Simulation summary

formula	symmetry	case	functional	result
beta-BaHfP$_{2}$O$_{8}$	-	-	DFT (r2SCAN)	lowest q = 0 optical phonon frequency ν$_{opt}$ (minus sign if imaginary) -65.02 cm-1; average high-frequency dielectric constant 2.853; mean long-wavelength refractive index 1.689; optical birefringence (extraordinary minus ordinary) 0.001
PbLaS$_{2}$F	P4/nmm	on the lattice of BaLaS2F	hybrid DFT (HSE06)	lowest q = 0 optical phonon frequency ν$_{opt}$ (minus sign if imaginary) -73.55 cm-1
In3P2Sb	I-4m2	-	DFT-PBEsol	lowest q = 0 optical phonon frequency ν$_{opt}$ (minus sign if imaginary) 39.95 cm-1; lattice thermal conductivity (κ$_{xx}$ + κ$_{yy}$ + κ$_{zz}$)/3 at 300 K 12.30 W/mK; phonon thermal conductivity perpendicular to the c-axis at 300 K 14.25 W/mK; mean phonon thermal conductivity κ$_{ph}$ at 300 K, excluding phonon-isotope scattering 12.35 W/mK
intermetallic Pd$_{6}$AuPt	P4/mmm	-	EAM (force field)	lowest q = 0 optical phonon frequency ν$_{opt}$ (minus sign if imaginary) 77.44 cm-1
ZnIn$_{4}$N$_{4}$S	R3m	+2% biaxial strain in the (0001) plane, other dimensions held	PET-OMAD-S (machine-learned potential)	lowest q = 0 optical phonon frequency ν$_{opt}$ (minus sign if imaginary) 42.51 cm-1
intermetallic LaY$_{2}$Sn	P4mm	-	DFT-PBEsol	lowest q = 0 optical phonon frequency ν$_{opt}$ (minus sign if imaginary) 85.73 cm-1; basal-plane ρ$_{e}$-ph at 300 K 88.90 μΩ cm; phonon-induced electrical resistivity in the c direction at 300 K 71.86 μΩ cm; λ$_{ep}$ 0.680; mean free path of electrons at 300 K 2.237 nm
ZrSi$_{2}$C$_{3}$	Imm2	on the lattice of TiSi2C3	DFT (r2SCAN)	lowest q = 0 optical phonon frequency ν$_{opt}$ (minus sign if imaginary) 168.6 cm-1
intermetallic W$_{2}$Mo$_{2}$Al$_{3}$Pt	Cmm2	-	PET-OMat-S (machine-learned potential)	lowest q = 0 optical phonon frequency ν$_{opt}$ (minus sign if imaginary) -62.89 cm-1
OsO$_{4}$ (osmium oxide)	I$\bar{4}$2m	at 6 GPa	HSE06+D3	lowest q = 0 optical phonon frequency ν$_{opt}$ (minus sign if imaginary) 157.5 cm-1
YScAl$_{2}$O$_{6}$ (yttrium scandium aluminum oxide)	R$\bar{3}$	-	DFT-PBEsol	lowest q = 0 optical phonon frequency ν$_{opt}$ (minus sign if imaginary) 98.58 cm-1; average high-frequency dielectric constant 3.796; mean long-wavelength refractive index 1.948; optical birefringence (extraordinary minus ordinary) 0.016
RbBeP (rubidium beryllium phosphide)	P$\bar{6}$m2	-	PET-OMAD-S (machine-learned potential)	lowest q = 0 optical phonon frequency ν$_{opt}$ (minus sign if imaginary) 108.3 cm-1; lattice thermal conductivity (κ$_{xx}$ + κ$_{yy}$ + κ$_{zz}$)/3 at 300 K 12.04 W/mK; phonon thermal conductivity perpendicular to the c-axis at 300 K 16.06 W/mK; c-axis κ$_{lat}$ at 300 K 4.008 W/mK; mean phonon thermal conductivity κ$_{ph}$ at 300 K, excluding phonon-isotope scattering 12.06 W/mK
MgScHf$_{2}$N (magnesium scandium hafnium nitride)	P4/mmm	-	DFT-PBEsol	lowest q = 0 optical phonon frequency ν$_{opt}$ (minus sign if imaginary) 131.6 cm-1; basal-plane ρ$_{e}$-ph at 300 K 24.65 μΩ cm; phonon-induced electrical resistivity in the c direction at 300 K 18.79 μΩ cm; λ$_{ep}$ 0.301; mean free path of electrons at 300 K 7.112 nm